First-principles data

Task: estimate the r²SCAN with hybrid band edges result for amorphous Ta0.6Ga0.4O2.1 on 4H-SiC (remark: a learned potential made the glass).
Answer: valence band discontinuity ΔEv (positive if higher in 4H-SiC) 2.445 eV

Q: What does LDA give for a (110)-oriented surface of Ti4IrAu (P4/mmm, No. 123) (film thickness 8.6 Å)?
A: The DOS near EF (about ±0.2 eV) is 1.246 states/eV per atom.